Q: What does r2SCAN meta-GGA give for CaAu$_5$In intermetallic (I-4m2)?
A: The elastic constant (C11) is 137 GPa, the elastic constant (C12) is 91.6 GPa, the elastic constant (C13) is 81.7 GPa, the elastic constant (C33) is 178 GPa, the elastic constant (C44) is 9.5 GPa and the elastic constant (C66) is 29.0 GPa.

Task: estimate the r2SCAN+rVV10 result for Y$_2$Bi intermetallic (I4/mmm).
Answer: elastic constant (C11) 83.9 GPa, elastic constant (C12) 38.0 GPa, elastic constant (C13) 34.4 GPa, elastic constant (C33) 130 GPa, elastic constant (C44) 30.0 GPa and elastic constant (C66) 48.0 GPa

Q: What does r2SCAN meta-GGA give for Ni$_3$PtGa$_4$ intermetallic (R3)?
A: The elastic constant (C11) is 250 GPa, the elastic constant (C12) is 120 GPa, the elastic constant (C13) is 131 GPa, the elastic constant (C33) is 255 GPa, the elastic constant (C44) is 73.4 GPa and the elastic constant (C14) is 2.4 GPa.

Q: What does r2SCAN meta-GGA give for the copper phosphide Cu$_3$P$_{11}$ (Cm)?
A: The elastic constant (C44) is 49.7 GPa, the elastic constant (C55) is 60.6 GPa, the elastic constant (C66) is 57.9 GPa, the elastic constant (C15) is 12.0 GPa, the elastic constant (C25) is -12.6 GPa and the elastic constant (C35) is 18.5 GPa.

Q: What does r2SCAN+rVV10 give for Ba2BS6 (P21/c)?
A: The elastic constant (C46) is -4.1 GPa.

Q: What does r2SCAN meta-GGA give for Sc$_2$HfCo$_2$ intermetallic (C2/c)?
A: The elastic constant (C44) is 25.4 GPa, the elastic constant (C55) is 27.0 GPa, the elastic constant (C66) is 45.2 GPa, the elastic constant (C15) is -11.4 GPa, the elastic constant (C25) is -12.3 GPa and the elastic constant (C35) is 4.6 GPa.

Q: What does r2SCAN meta-GGA give for SbO$_2$F (Cc)?
A: The elastic constant (C44) is 98.7 GPa, the elastic constant (C55) is 116 GPa, the elastic constant (C66) is 74.0 GPa, the elastic constant (C15) is 62.6 GPa, the elastic constant (C25) is -50.6 GPa and the elastic constant (C35) is 26.8 GPa.

Q: What does r2SCAN meta-GGA give for BaPd$_4$Pt intermetallic (Cmmm)?
A: The elastic constant (C11) is 151 GPa, the elastic constant (C12) is 90.2 GPa, the elastic constant (C13) is 90.1 GPa, the elastic constant (C22) is 178 GPa, the elastic constant (C23) is 100 GPa and the elastic constant (C33) is 219 GPa.

Q: What does r2SCAN meta-GGA give for the magnesium aluminum chromium sulfide MgAlCrS$_4$ (Imma)?
A: The elastic constant (C11) is 156 GPa, the elastic constant (C12) is 45.0 GPa, the elastic constant (C13) is 66.7 GPa, the elastic constant (C22) is 166 GPa, the elastic constant (C23) is 67.7 GPa and the elastic constant (C33) is 138 GPa.

Q: What does r2SCAN meta-GGA give for CrRh$_3$Zn$_2$ intermetallic (Cmmm)?
A: The elastic constant (C11) is 346 GPa, the elastic constant (C12) is 91.4 GPa, the elastic constant (C13) is 166 GPa, the elastic constant (C22) is 344 GPa, the elastic constant (C23) is 164 GPa and the elastic constant (C33) is 274 GPa.

Task: estimate the r2SCAN+U result for CoAl$_4$B$_2$O$_{10}$ (P2$_1$/c).
Answer: elastic constant (C11) 420 GPa, elastic constant (C12) 128 GPa, elastic constant (C13) 137 GPa, elastic constant (C22) 475 GPa, elastic constant (C23) 120 GPa and elastic constant (C33) 428 GPa

Q: What does r2SCAN meta-GGA give for La$_4$PtIn$_{12}$ intermetallic (Im-3m)?
A: The elastic constant (C11) is 115 GPa, the elastic constant (C12) is 37.7 GPa and the elastic constant (C44) is 42.5 GPa.

Q: What does r2SCAN+U give for α-MnF$_4$?
A: The elastic constant (C11) is 120 GPa, the elastic constant (C12) is 16.9 GPa, the elastic constant (C13) is 19.4 GPa, the elastic constant (C33) is 16.3 GPa, the elastic constant (C44) is 17.5 GPa and the elastic constant (C66) is 19.5 GPa.

Task: estimate the r2SCAN meta-GGA result for Cr$_4$MnAl intermetallic (P4/mmm).
Answer: elastic constant (C11) 219 GPa, elastic constant (C12) 32.9 GPa, elastic constant (C13) 42.7 GPa, elastic constant (C33) 104 GPa, elastic constant (C44) 120 GPa and elastic constant (C66) 116 GPa

Q: What does r2SCAN meta-GGA give for the scandium magnesium carbide Sc$_8$MgC$_5$ (C2/m)?
A: The elastic constant (C44) is 36.1 GPa, the elastic constant (C55) is 37.1 GPa, the elastic constant (C66) is 57.3 GPa, the elastic constant (C15) is -2.5 GPa, the elastic constant (C25) is 10.9 GPa and the elastic constant (C35) is 11.1 GPa.

Q: What does r2SCAN+rVV10 give for the iron tantalum telluride FeTaTe$_2$ (Cm)?
A: The elastic constant (C44) is 9.5 GPa, the elastic constant (C55) is 8.8 GPa, the elastic constant (C66) is 35.7 GPa, the elastic constant (C15) is -2.2 GPa, the elastic constant (C25) is 1.8 GPa and the elastic constant (C35) is 0.0 GPa.

Task: estimate the r2SCAN meta-GGA result for NiPdZn$_5$ intermetallic (P4/mmm).
Answer: elastic constant (C11) 184 GPa, elastic constant (C12) 57.0 GPa, elastic constant (C13) 115 GPa, elastic constant (C33) 145 GPa, elastic constant (C44) 41.4 GPa and elastic constant (C66) 7.0 GPa

Task: estimate the r2SCAN+rVV10 result for C15H30O4 (P1).
Answer: elastic constant (C24) 4.0 GPa, elastic constant (C25) 2.8 GPa, elastic constant (C26) 0.1 GPa, elastic constant (C34) 2.2 GPa, elastic constant (C35) -2.2 GPa and elastic constant (C36) 4.3 GPa

Q: What does r2SCAN meta-GGA give for the silver indium fluoride Ag$_3$InF$_8$ (P1)?
A: The elastic constant (C45) is -1.2 GPa, the elastic constant (C46) is 2.0 GPa and the elastic constant (C56) is 0.2 GPa.

Q: What does r2SCAN meta-GGA give for the copper tantalum vanadium sulfide Cu$_6$TaVS$_8$ (P-4m2)?
A: The elastic constant (C11) is 78.9 GPa, the elastic constant (C12) is 37.1 GPa, the elastic constant (C13) is 17.1 GPa, the elastic constant (C33) is 99.1 GPa, the elastic constant (C44) is 20.8 GPa and the elastic constant (C66) is 40.9 GPa.

Q: What does r2SCAN meta-GGA give for ordered Ta$_{0.5}$Nb$_{0.5}$O$_2$ (Cmmm)?
A: The elastic constant (C11) is 553 GPa, the elastic constant (C12) is 50.3 GPa, the elastic constant (C13) is 198 GPa, the elastic constant (C22) is 605 GPa, the elastic constant (C23) is 169 GPa and the elastic constant (C33) is 367 GPa.

Task: estimate the r2SCAN meta-GGA result for MgH$_4$C$_4$O$_6$ (C2/c).
Answer: elastic constant (C44) 23.8 GPa, elastic constant (C55) 24.6 GPa, elastic constant (C66) 25.9 GPa, elastic constant (C15) -13.8 GPa, elastic constant (C25) -15.2 GPa and elastic constant (C35) -4.7 GPa

Task: estimate the r2SCAN meta-GGA result for La3YMg (C2/m).
Answer: elastic constant (C46) -0.9 GPa

Task: estimate the r2SCAN meta-GGA result for alpha-KLuW$_2$O$_8$.
Answer: elastic constant (C11) 136 GPa, elastic constant (C12) 59.5 GPa, elastic constant (C13) 79.6 GPa, elastic constant (C22) 185 GPa, elastic constant (C23) 92.3 GPa and elastic constant (C33) 188 GPa

Task: estimate the r2SCAN+rVV10 result for Cs4Ti3S14 (C2/c).
Answer: elastic constant (C44) 8.9 GPa, elastic constant (C55) 17.4 GPa, elastic constant (C66) 8.7 GPa, elastic constant (C15) 12.2 GPa, elastic constant (C25) -0.5 GPa and elastic constant (C35) 8.7 GPa

Task: estimate the r2SCAN+rVV10 result for C$_{10}$H$_8$N$_{14}$Zn (P-1).
Answer: elastic constant (C44) 9.7 GPa, elastic constant (C55) 5.6 GPa, elastic constant (C66) 4.3 GPa, elastic constant (C14) -3.1 GPa, elastic constant (C15) 1.7 GPa and elastic constant (C16) -1.2 GPa

Task: estimate the r2SCAN meta-GGA result for BaNb$_3$O$_7$N (Cm).
Answer: elastic constant (C11) 145 GPa, elastic constant (C12) 98.7 GPa, elastic constant (C13) 84.1 GPa, elastic constant (C22) 263 GPa, elastic constant (C23) 96.8 GPa and elastic constant (C33) 160 GPa

Task: estimate the r2SCAN meta-GGA result for La$_5$Ni$_2$Al$_3$ intermetallic (Cmcm).
Answer: elastic constant (C44) 31.7 GPa, elastic constant (C55) 24.7 GPa and elastic constant (C66) 8.0 GPa

Task: estimate the r2SCAN meta-GGA result for Ca$_8$Pt$_2$Ag intermetallic (Cm).
Answer: elastic constant (C44) 12.3 GPa, elastic constant (C55) 13.7 GPa, elastic constant (C15) -4.3 GPa, elastic constant (C25) -0.2 GPa and elastic constant (C35) 3.6 GPa

Q: What does r2SCAN+U give for the lanthanum titanium oxide LaTi$_{11}$O$_{20}$ (P-1)?
A: The elastic constant (C44) is 75.3 GPa, the elastic constant (C55) is 92.1 GPa, the elastic constant (C66) is 84.7 GPa, the elastic constant (C14) is -10.0 GPa, the elastic constant (C15) is -6.6 GPa and the elastic constant (C16) is -12.0 GPa.

Q: What does r2SCAN meta-GGA give for Sc$_4$Cu$_2$ZnAl intermetallic (R-3m)?
A: The elastic constant (C11) is 158 GPa, the elastic constant (C12) is 61.6 GPa, the elastic constant (C13) is 44.2 GPa, the elastic constant (C33) is 176 GPa, the elastic constant (C44) is 38.0 GPa and the elastic constant (C14) is -19.4 GPa.

Task: estimate the r2SCAN meta-GGA result for SrCaAg intermetallic (C2/m).
Answer: elastic constant (C44) 16.3 GPa, elastic constant (C55) 13.9 GPa, elastic constant (C66) 14.5 GPa, elastic constant (C15) 0.4 GPa, elastic constant (C25) 1.2 GPa and elastic constant (C35) 5.4 GPa